Within r2SCAN+rVV10, amorphous tantalum germanium silicon niobium oxide (Ge/(Ta+Ge+Si+Nb) = 0.3, Si/(Ta+Ge+Si+Nb) = 0.24, Nb/(Ta+Ge+Si+Nb) = 0.15) (remark: a learned potential made the glass; the cells have voids; this method failed its lab check; its conductivities tend to be low) is found to have an Allen-Feldman thermal conductivity at 600 K of 0.722 W/m-K.
Within r²SCAN, Ag$_2$AuGa [P4/mmm, No. 123] is found to have a K$_0$ of 108 GPa.
BaCaMn2Cl8 [P-3] was studied in r2SCAN+U+rVV10, where its ab-plane effective electron mass equals 1.4 m0.
Within r2SCAN+rVV10 with HSE06 band edges, interstitial K in RbKS [Pnma, No. 62] (defect formation energy minimized over growth conditions) is found to have an energy of formation for net charge +1 with the electron chemical potential at the VBM of -1.31 eV and an energy of formation for net charge 0 with the electron chemical potential at the VBM of 2.02 eV.